First-principles data

Compound; Symmetry; Method; Remark; Result
triclinic BiSb3P4S4; P1, No. 1; r2SCAN+D3(BJ); -; "cell volume V 318.0 Å³; number of formula units Z 1"
tetragonal Ga4CN2O; I-42m, No. 121; BLYP; -; cell volume V (16 atoms) 202.8 Å³
trigonal CsInMo2O8; P-3m1, No. 164; r2SCAN; -; cell volume V (12 atoms) 242.8 Å³
hexagonal ZnIn2S4; P63mc, No. 186; r2SCAN+rVV10; -; "cell volume V 318.0 Å³; number of atoms in the cell 14"
orthorhombic BC2N; P2221, No. 17; PBE; -; "cell volume V (8 atoms) 47.43 Å³; volume per atom 5.929 Å³"
SrCa8Bi6; R-3; r2SCAN+rVV10; -; "cell volume V (hexagonal axes, Z = 3) 1619 Å³; volume per atom 35.97 Å³"
orthorhombic Nb3W2Mo2; Fmm2, No. 42; PBEsol; -; "cell volume V 455.4 Å³; number of atoms in the cell 28; volume per atom 16.26 Å³"
cubic TiNbSi2; Fm-3m, No. 225; MACE-MPA-0 (machine-learned potential); -; cell volume V (Z = 4) 258.0 Å³
rhombohedral Li2YO6I; R-3, No. 148; SevenNet-l3i5 (machine-learned potential); -; "cell volume V (hexagonal axes) 361.3 Å³; number of formula units Z 3"
hexagonal ZrCuAl; P-6m2, No. 187; r2SCAN; -; "cell volume V 101.1 Å³; number of atoms in the cell 6"
trigonal WMoCSi; P3m1, No. 156; PBEsol; -; cell volume V (4 atoms) 49.39 Å³
tetragonal Fe3CoMn2; P4/mmm, No. 123; PBEsol; doubtful; "cell volume V 62.05 Å³; number of atoms in the cell 6"
triclinic CaLa5Si12ON21; P1, No. 1; HSE06; -; cell volume V (Z = 1) 498.4 Å³
monoclinic In2HfTi2Mo4S14; P21, No. 4; r2SCAN; -; "cell volume V 1157 Å³; number of formula units Z 2; volume per atom 25.16 Å³"
cubic AgIr3; Pm-3m, No. 221; LAK; -; "cell volume V 62.23 Å³; number of formula units Z 1"
hexagonal MgY2N; P63/mmc, No. 194; PET-OMat-S (machine-learned potential); -; "cell volume V 177.2 Å³; number of atoms in the cell 8"
Na2BaUOS4; Imm2; r2SCAN; -; cell volume V (18 atoms) 456.5 Å³
monoclinic SrAgO2; C2/m, No. 12; r2SCAN; -; cell volume V (Z = 4) 247.6 Å³
ZrMoN2; P-6m2; PBEsol; -; "cell volume V (4 atoms) 43.62 Å³; volume per atom 10.90 Å³"
cubic IrAl2; Fm-3m, No. 225; HSE12s; -; "cell volume V (Z = 4) 198.5 Å³; volume per atom 16.55 Å³"
monoclinic SrNi3B3; C2/m, No. 12; r2SCAN; -; "cell volume V 363.7 Å³; number of atoms in the cell 28"
cubic Cu2Se; Pn-3m, No. 224; Hartree-Fock; -; cell volume V (6 atoms) 167.0 Å³
CaFe2O4; Cmcm; r2SCAN; -; "cell volume V 297.6 Å³; number of atoms in the cell 28"
B2 WMo; -; PBEsol; -; "cell volume V 31.07 Å³; number of formula units Z 1; volume per atom 15.53 Å³"